| Crystal | Symmetry | Functional | Result |
|---|---|---|---|
| Fe$_2$IrTi | P4/mmm | DFT-r2SCAN | ΔE$_{hull}$ 106 meV/atom; E$_{coh}$ per atom 5.66 eV atom⁻¹; total density of states (TDOS) at E$_F$ 0.41 per eV per atom; bare Sommerfeld coefficient 3.84 mJ/(mol K²); volumetric mass density 10.86 g/cc; spin-orbit-corrected formation energy per atom -0.368 eV atom⁻¹ |
| AsMgPt$_5$ | P4/mmm | DFT-r2SCAN | ΔE$_{hull}$ 0.0 meV/atom; E$_{coh}$ per atom 5.24 eV atom⁻¹; total density of states (TDOS) at E$_F$ 0.39 per eV per atom; bare Sommerfeld coefficient 6.37 mJ/(mol K²); volumetric mass density 16.07 g/cc; spin-orbit-corrected formation energy per atom -0.488 eV atom⁻¹ |
| MnO$_6$Rh$_2$ | P4$_2$/mnm | r2SCAN+U | ΔE$_{hull}$ 24 meV/atom; total density of states (TDOS) at E$_F$ 0.18 per eV per atom; bare Sommerfeld coefficient 3.87 mJ/(mol K²); volumetric mass density 6.56 g/cc |
| AlSc$_2$Zr | I4/mmm | DFT-r2SCAN | ΔE$_{hull}$ 75 meV/atom; E$_{coh}$ per atom 4.56 eV atom⁻¹; total density of states (TDOS) at E$_F$ 1.06 per eV per atom; bare Sommerfeld coefficient 9.96 mJ/(mol K²); volumetric mass density 4.03 g/cc |
| GaLa$_2$Rh$_3$ | R$\bar{3}$m | DFT-r2SCAN | ΔE$_{hull}$ 0.0 meV/atom; E$_{coh}$ per atom 5.37 eV atom⁻¹; total density of states (TDOS) at E$_F$ 0.38 per eV per atom; bare Sommerfeld coefficient 5.40 mJ/(mol K²); volumetric mass density 9.53 g/cc |
| MnCoB2 | P21/m | DFT-r2SCAN | ΔE$_{hull}$ 70 meV/atom; E$_{coh}$ per atom 5.39 eV atom⁻¹; total density of states (TDOS) at E$_F$ 0.38 per eV per atom; bare Sommerfeld coefficient 3.60 mJ/(mol K²); volumetric mass density 7.01 g/cc |
| Sr3RhGa3 | C2/m | DFT-r2SCAN | ΔE$_{hull}$ 60 meV/atom; E$_{coh}$ per atom 3.29 eV atom⁻¹; total density of states (TDOS) at E$_F$ 0.72 per eV per atom; bare Sommerfeld coefficient 11.90 mJ/(mol K²); volumetric mass density 5.05 g/cc |
| PtTi$_2$Zn | I4/mmm | DFT-r2SCAN | ΔE$_{hull}$ 64 meV/atom; E$_{coh}$ per atom 4.74 eV atom⁻¹; total density of states (TDOS) at E$_F$ 0.71 per eV per atom; bare Sommerfeld coefficient 6.72 mJ/(mol K²); volumetric mass density 9.62 g/cc; spin-orbit-corrected formation energy per atom -0.610 eV atom⁻¹ |
| Ni2FeTe2 | P21/m | DFT-r2SCAN | ΔE$_{hull}$ 63 meV/atom; E$_{coh}$ per atom 3.82 eV atom⁻¹; total density of states (TDOS) at E$_F$ 0.44 per eV per atom; bare Sommerfeld coefficient 5.15 mJ/(mol K²); volumetric mass density 7.84 g/cc; spin-orbit-corrected formation energy per atom -0.106 eV atom⁻¹ |
| Ni5Cu3Zn3 | P1 | DFT-r2SCAN | ΔE$_{hull}$ 58 meV/atom; E$_{coh}$ per atom 3.66 eV atom⁻¹; total density of states (TDOS) at E$_F$ 0.56 per eV per atom; bare Sommerfeld coefficient 14.5 mJ/(mol K²); volumetric mass density 9.05 g/cc |
| BaCuS$_3$ | P2$_1$ | r2SCAN+rVV10 | ΔE$_{hull}$ 64 meV/atom; E$_{coh}$ per atom 4.20 eV atom⁻¹; total density of states (TDOS) at E$_F$ 0.52 per eV per atom; bare Sommerfeld coefficient 6.15 mJ/(mol K²); volumetric mass density 4.11 g/cc |
| Au$_5$Cu$_4$Ni | P4/mmm | DFT-r2SCAN | ΔE$_{hull}$ 28 meV/atom; E$_{coh}$ per atom 3.75 eV atom⁻¹; total density of states (TDOS) at E$_F$ 0.35 per eV per atom; bare Sommerfeld coefficient 8.1 mJ/(mol K²); volumetric mass density 14.97 g/cc; spin-orbit-corrected formation energy per atom -0.035 eV atom⁻¹ |
| AlGa$_3$ | Imm2 | DFT-r2SCAN | ΔE$_{hull}$ 144 meV/atom; E$_{coh}$ per atom 2.88 eV atom⁻¹; total density of states (TDOS) at E$_F$ 0.38 per eV per atom; bare Sommerfeld coefficient 3.56 mJ/(mol K²); volumetric mass density 5.65 g/cc |
| GeNiV | Pnma | DFT-r2SCAN | ΔE$_{hull}$ 0.0 meV/atom; E$_{coh}$ per atom 4.80 eV atom⁻¹; total density of states (TDOS) at E$_F$ 0.15 per eV per atom; bare Sommerfeld coefficient 1.05 mJ/(mol K²); volumetric mass density 7.66 g/cc |
| CrIr$_2$Si | I4/mmm | DFT-r2SCAN | ΔE$_{hull}$ 47 meV/atom; E$_{coh}$ per atom 6.09 eV atom⁻¹; total density of states (TDOS) at E$_F$ 0.27 per eV per atom; bare Sommerfeld coefficient 2.52 mJ/(mol K²); volumetric mass density 14.53 g/cc; spin-orbit-corrected formation energy per atom -0.469 eV atom⁻¹ |
| Ag5ZnAl6 | C2/m | DFT-r2SCAN | ΔE$_{hull}$ 33 meV/atom; E$_{coh}$ per atom 3.12 eV atom⁻¹; total density of states (TDOS) at E$_F$ 0.32 per eV per atom; bare Sommerfeld coefficient 9.0 mJ/(mol K²); volumetric mass density 6.52 g/cc |
| LaRhTe | P6$_3$/mmc | DFT-r2SCAN | ΔE$_{hull}$ 22 meV/atom; E$_{coh}$ per atom 5.16 eV atom⁻¹; total density of states (TDOS) at E$_F$ 0.27 per eV per atom; bare Sommerfeld coefficient 1.89 mJ/(mol K²); volumetric mass density 8.31 g/cc; spin-orbit-corrected formation energy per atom -1.266 eV atom⁻¹ |
| Ga$_5$Ir$_3$Sc$_2$ | Cmc2$_1$ | DFT-r2SCAN | ΔE$_{hull}$ 50 meV/atom; E$_{coh}$ per atom 5.08 eV atom⁻¹; total density of states (TDOS) at E$_F$ 0.43 per eV per atom; bare Sommerfeld coefficient 10.2 mJ/(mol K²); volumetric mass density 10.15 g/cc; spin-orbit-corrected formation energy per atom -0.707 eV atom⁻¹ |
| AgAlCuY | F$\bar{4}$3m | DFT-r2SCAN | ΔE$_{hull}$ 102 meV/atom; E$_{coh}$ per atom 3.94 eV atom⁻¹; total density of states (TDOS) at E$_F$ 0.34 per eV per atom; bare Sommerfeld coefficient 3.20 mJ/(mol K²); volumetric mass density 6.56 g/cc |
| Ni$_3$ScSi$_2$ | C2/m | DFT-r2SCAN | ΔE$_{hull}$ 7 meV/atom; E$_{coh}$ per atom 5.31 eV atom⁻¹; total density of states (TDOS) at E$_F$ 0.50 per eV per atom; bare Sommerfeld coefficient 7.14 mJ/(mol K²); volumetric mass density 5.90 g/cc |
| C$_2$Ga$_2$Nb$_3$Ta | P3m1 | DFT-r2SCAN | ΔE$_{hull}$ 6 meV/atom; E$_{coh}$ per atom 6.62 eV atom⁻¹; total density of states (TDOS) at E$_F$ 0.41 per eV per atom; bare Sommerfeld coefficient 7.84 mJ/(mol K²); volumetric mass density 8.99 g/cc; spin-orbit-corrected formation energy per atom -0.600 eV atom⁻¹ |
| NbNi$_2$Pt$_2$ | C2/c | DFT-r2SCAN | ΔE$_{hull}$ 108 meV/atom; E$_{coh}$ per atom 5.83 eV atom⁻¹; total density of states (TDOS) at E$_F$ 0.83 per eV per atom; bare Sommerfeld coefficient 9.80 mJ/(mol K²); volumetric mass density 14.47 g/cc; spin-orbit-corrected formation energy per atom -0.407 eV atom⁻¹ |
| Al$_9$Ca$_2$Ni$_3$ | C2/c | DFT-r2SCAN | ΔE$_{hull}$ 3 meV/atom; E$_{coh}$ per atom 4.10 eV atom⁻¹; total density of states (TDOS) at E$_F$ 0.19 per eV per atom; bare Sommerfeld coefficient 6.2 mJ/(mol K²); volumetric mass density 3.74 g/cc |
| Cu2RhGe | Fmmm | DFT-r2SCAN | ΔE$_{hull}$ 109 meV/atom; E$_{coh}$ per atom 4.45 eV atom⁻¹; total density of states (TDOS) at E$_F$ 0.52 per eV per atom; bare Sommerfeld coefficient 4.92 mJ/(mol K²); volumetric mass density 9.81 g/cc |